Computed values

L12 CrNi3 [Pm-3m]
functional: PBEsol
total magnetization: 2.15 μB per formula unit

Cu3SrGe4O12 [Im-3]
functional: HSE06
total magnetization: 3.0 μB per formula unit

In3RhSc4 [P4/mmm]
functional: revTPSS
remark: the magnetic order is undecided
total magnetization: 0.00 μB per formula unit

PdIrSc2 [Fm-3m]
functional: r²SCAN
total magnetization: 0.00 μB per formula unit

AuPd2Te3Se3 [P31m]
functional: r2SCAN+rVV10
total magnetization: 0.00 μB per formula unit

Rh6VO4(PO4)5 [C2]
functional: r²SCAN
total magnetization: 0.00 μB per formula unit

SbFeO3 [R3c]
functional: WC
remark: not the ground state
total magnetization: 4.87 μB per formula unit

InSc2N [P63/mmc]
functional: r2SCAN+rVV10
total magnetization: 0.00 μB per formula unit

CuCo [Pm-3m]
functional: r²SCAN
remark: another spin order may be lower
total magnetization: 1.75 μB per formula unit

PaSrRb2Se4 [P2/m]
functional: r2SCAN+rVV10
total magnetization: 0.00 μB per formula unit

ScZnKTe3 [Amm2]
functional: r²SCAN
total magnetization: 0.00 μB per formula unit

RbNbTe2 [P63/mmc]
functional: r2SCAN+rVV10
total magnetization: 0.00 μB per formula unit

AgCeBaSe3 [Cmcm]
functional: r2SCAN+rVV10
total magnetization: 1.00 μB per formula unit

Zr4GaSe8 [F-43m]
functional: PBE
total magnetization: 0.00 μB per formula unit

LiV2OF7 [P-4c2]
functional: r2SCAN+U+rVV10
total magnetization: 0.00 μB per formula unit

In2Mg3Se6 [R-3m]
functional: r2SCAN+rVV10
total magnetization: 0.00 μB per formula unit

potassium hexafluoroosmate(V) [R-3]
functional: PBE
total magnetization: 0.00 μB per formula unit

Nb2Se [P4/nmm]
functional: r2SCAN+rVV10
total magnetization: 0.00 μB per formula unit

FeB-type hafnium monosilicide
functional: PBE
total magnetization: 0.00 μB per formula unit

B2 MnNi [Pm-3m]
functional: revTPSS
total magnetization: 4.52 μB per formula unit

PtPd2Mn [P4/mmm]
functional: r²SCAN
remark: other calculations of this phase find no net moment
total magnetization: 4.77 μB per formula unit

FeCo3O8 [Immm]
functional: r²SCAN
total magnetization: 5.00 μB per formula unit

olivine iron germanium sulfide
functional: r²SCAN
total magnetization: 0.00 μB per formula unit

copper(I) oxide [I4/mmm]
functional: HSE06
total magnetization: 0.00 μB per formula unit

Ir3O8 [R-3]
functional: r²SCAN
total magnetization: 0.00 μB per formula unit

Co3RhP [Pm-3m]
functional: LDA
remark: another spin order may be lower
total magnetization: 4.8 μB per formula unit

Al2ZnMgGeTe3 [Pc]
functional: HSE06
total magnetization: 0.00 μB per formula unit

Fe2MnCl8 [C2/m]
functional: r2SCAN+U+rVV10
total magnetization: 0.00 μB per formula unit

Ag2GeSeS2 [Cc]
functional: r²SCAN
total magnetization: 0.00 μB per formula unit

V2FeS4 [C2/m]
functional: r²SCAN
total magnetization: 0.00 μB per formula unit

Ru2La5 [C2/c]
functional: r²SCAN
total magnetization: 0.00 μB per formula unit

Al2MgCa2Si3O12 [P-1]
functional: r²SCAN
total magnetization: 0.00 μB per formula unit